Calculated properties

crystal; symmetry; method; result
Pu(SO4)(TeO3); P21/c; r2SCAN+rVV10; "average volume of plutonium atoms by Bader partitioning 15.2 Å^3; average volume of tellurium atoms by Bader partitioning 17.3 Å^3; average volume of sulfur atoms by Bader partitioning 3.5 Å^3; average volume of oxygen atoms by Bader partitioning 13.4 Å^3"
tetragonal Fr2FeF6; I4/mmm, tetragonal; r2SCAN+U; "average volume of francium atoms by Bader partitioning 39.5 Å^3; average volume of iron atoms by Bader partitioning 6.3 Å^3; average volume of fluorine atoms by Bader partitioning 15.9 Å^3"
monoclinic PdNb2O6; C2/c, monoclinic; r2SCAN meta-GGA; "average volume of palladium atoms by Bader partitioning 19.9 Å^3; average volume of niobium atoms by Bader partitioning 9.3 Å^3; average volume of oxygen atoms by Bader partitioning 13.1 Å^3"
orthorhombic CoRuIr4; Cmc21, orthorhombic; r2SCAN meta-GGA; "average volume of cobalt atoms by Bader partitioning 9.6 Å^3; average volume of ruthenium atoms by Bader partitioning 13.0 Å^3; average volume of iridium atoms by Bader partitioning 14.8 Å^3"
tetragonal BaAg6As2; P4/mmm, tetragonal; r2SCAN meta-GGA; "average volume of barium atoms by Bader partitioning 26.8 Å^3; average volume of silver atoms by Bader partitioning 18.7 Å^3; average volume of arsenic atoms by Bader partitioning 25.3 Å^3"
tetragonal ordered Mg0.5Zn0.5Pt; P4/mmm, tetragonal; r2SCAN meta-GGA; "average volume of magnesium atoms by Bader partitioning 4.9 Å^3; average volume of platinum atoms by Bader partitioning 21.3 Å^3; average volume of zinc atoms by Bader partitioning 11.2 Å^3"
orthorhombic Sc2AuSe; Cmcm, orthorhombic; r2SCAN meta-GGA; "average volume of scandium atoms by Bader partitioning 11.4 Å^3; average volume of gold atoms by Bader partitioning 29.6 Å^3; average volume of selenium atoms by Bader partitioning 29.4 Å^3"
tetragonal ordered CaRh2In0.5Ga1.5; P-4m2, tetragonal; r2SCAN meta-GGA; "average volume of calcium atoms by Bader partitioning 13.8 Å^3; average volume of rhodium atoms by Bader partitioning 23.2 Å^3; average volume of indium atoms by Bader partitioning 19.7 Å^3; average volume of gallium atoms by Bader partitioning 16.1 Å^3"
triclinic Pb3Yb4O12; P-1, triclinic; r2SCAN meta-GGA; "average volume of lead atoms by Bader partitioning 14.3 Å^3; average volume of ytterbium atoms by Bader partitioning 12.3 Å^3; average volume of oxygen atoms by Bader partitioning 13.7 Å^3"
cubic Li2RhIn; F-43m, cubic; r2SCAN meta-GGA; "average volume of lithium atoms by Bader partitioning 3.5 Å^3; average volume of rhodium atoms by Bader partitioning 29.2 Å^3; average volume of indium atoms by Bader partitioning 25.3 Å^3"
monoclinic Ag3Mg2RuO6; C2/m, monoclinic; r2SCAN meta-GGA; "average volume of silver atoms by Bader partitioning 16.4 Å^3; average volume of magnesium atoms by Bader partitioning 4.5 Å^3; average volume of ruthenium atoms by Bader partitioning 9.7 Å^3; average volume of oxygen atoms by Bader partitioning 12.0 Å^3"
tetragonal LaMnSbO; P4/nmm, tetragonal; r2SCAN meta-GGA; "average volume of lanthanum atoms by Bader partitioning 20.6 Å^3; average volume of manganese atoms by Bader partitioning 15.5 Å^3; average volume of antimony atoms by Bader partitioning 36.7 Å^3; average volume of oxygen atoms by Bader partitioning 14.0 Å^3"
trigonal CuAuBi; P-3m1, trigonal; r2SCAN+rVV10; "average volume of copper atoms by Bader partitioning 11.8 Å^3; average volume of gold atoms by Bader partitioning 21.6 Å^3; average volume of bismuth atoms by Bader partitioning 28.5 Å^3"
tetragonal HfPt7Si2; I4/mmm, tetragonal; r2SCAN meta-GGA; "average volume of hafnium atoms by Bader partitioning 11.4 Å^3; average volume of platinum atoms by Bader partitioning 18.6 Å^3; average volume of silicon atoms by Bader partitioning 7.6 Å^3"
orthorhombic ordered YIn0.25Ga0.75; Pmm2, orthorhombic; r2SCAN meta-GGA; "average volume of yttrium atoms by Bader partitioning 18.3 Å^3; average volume of indium atoms by Bader partitioning 34.5 Å^3; average volume of gallium atoms by Bader partitioning 30.8 Å^3"
Na2CeMgSe4; P2/m; r2SCAN+rVV10; "average volume of sodium atoms by Bader partitioning 9.5 Å^3; average volume of cerium atoms by Bader partitioning 19.1 Å^3; average volume of magnesium atoms by Bader partitioning 6.4 Å^3; average volume of selenium atoms by Bader partitioning 37.8 Å^3"
monoclinic EuAg3P2S8; C2/c, monoclinic; r2SCAN meta-GGA; "average volume of silver atoms by Bader partitioning 20.1 Å^3; average volume of europium atoms by Bader partitioning 18.3 Å^3; average volume of phosphorus atoms by Bader partitioning 10.2 Å^3; average volume of sulfur atoms by Bader partitioning 27.4 Å^3"
orthorhombic (NH4)4(CO3)(HCO3)2·H2O; Fmm2, orthorhombic; r2SCAN+rVV10; "average volume of carbon atoms by Bader partitioning 3.4 Å^3; average volume of hydrogen atoms by Bader partitioning 2.2 Å^3; average volume of oxygen atoms by Bader partitioning 16.4 Å^3; average volume of nitrogen atoms by Bader partitioning 15.2 Å^3"
tetragonal Ti8NiAu3; P4/mmm, tetragonal; r2SCAN meta-GGA; "average volume of nickel atoms by Bader partitioning 18.0 Å^3; average volume of gold atoms by Bader partitioning 23.2 Å^3"
cubic Ca4Rh3H12; Im-3m, cubic; r2SCAN meta-GGA; "average volume of calcium atoms by Bader partitioning 12.9 Å^3; average volume of rhodium atoms by Bader partitioning 18.3 Å^3; average volume of hydrogen atoms by Bader partitioning 7.1 Å^3"
monoclinic C12H15ClFN; P21, monoclinic; r2SCAN+rVV10; "average volume of carbon atoms by Bader partitioning 10.8 Å^3; average volume of hydrogen atoms by Bader partitioning 5.7 Å^3; average volume of nitrogen atoms by Bader partitioning 10.6 Å^3; average volume of chlorine atoms by Bader partitioning 34.4 Å^3; average volume of fluorine atoms by Bader partitioning 17.8 Å^3"
monoclinic Zr3Co3Si; C2/m, monoclinic; r2SCAN meta-GGA; "average volume of zirconium atoms by Bader partitioning 14.5 Å^3; average volume of cobalt atoms by Bader partitioning 17.2 Å^3; average volume of silicon atoms by Bader partitioning 16.5 Å^3"
rhombohedral Y3Se; R-3m, rhombohedral; r2SCAN+rVV10; "average volume of yttrium atoms by Bader partitioning 28.5 Å^3; average volume of selenium atoms by Bader partitioning 29.8 Å^3"
La2ZrN2S2; I4/mmm; r2SCAN meta-GGA; "average volume of lanthanum atoms by Bader partitioning 20.0 Å^3; average volume of zirconium atoms by Bader partitioning 10.5 Å^3; average volume of nitrogen atoms by Bader partitioning 14.1 Å^3; average volume of sulfur atoms by Bader partitioning 27.9 Å^3"